First-principles data

B-type Y2O3, wavelength: 193, thickness: 2000, diameter: 50, bias: 3, gap: HSE06, bands: semilocal by AMSET (on r2SCAN's bands) -> photodiode electron mobility μn 12.6 cm²/(V s), mobility μp of holes in the photodiode material 3.3 cm²/(V s)
ordered Ba0.8Sr0.2O (space group I4/mmm), wavelength: 248, thickness: 2000, diameter: 80, bias: 5, gap: HSE06, bands: semilocal by AMSET (on r2SCAN's bands) -> photodiode electron mobility μn 23.2 cm²/(V s), mobility μp of holes in the photodiode material 6.0 cm²/(V s)